Calculated properties

r2SCAN+SOC gives free holes in orthorhombic NbCa2O3N (Cmc2_1) (remark: The holes are so heavy that they may hop rather than move in bands, which the calculation assumes) a Seebeck coefficient at 600 K and a carrier concentration of 1e+18 cm⁻³ of 859 μV/K, a Seebeck coefficient at 600 K and a carrier concentration of 1e+19 cm⁻³ of 661 μV/K, a Seebeck coefficient at 600 K and a carrier concentration of 1e+20 cm⁻³ of 463 μV/K and a Seebeck coefficient at 600 K and a carrier concentration of 1e+21 cm⁻³ of 266 μV/K.
r2SCAN+rVV10 predicts that tetragonal SrCsBr2Cl (P4/mbm) has a first-neighbor distance r(Sr–Cl) of 2.84 Å, a first-neighbor distance r(Sr–Br) of 2.99 Å and a first-neighbor distance r(Cs–Br) of 3.66 Å.